Calculated properties

formula  symmetry  functional  highest phonon at Γ with LO-TO splitting [cm⁻¹]
CuCrO2 (cuprous chromite)  R-3m, No. 166  BLYP  674